When L12 Ag3Mg is calculated with PET-OMAD-S (machine-learned potential), the volume of the unit cell is 67.71 Å³ and the number of atoms in the cell is 4. We ran PET-MAD-S 1.6 (machine-learned potential) on Cu4Hg2SiGeS4Se4 (P1) and found that its volume of the unit cell is 338.5 Å³, its number of atoms in the cell is 16 and its volume per atom is 21.16 Å³.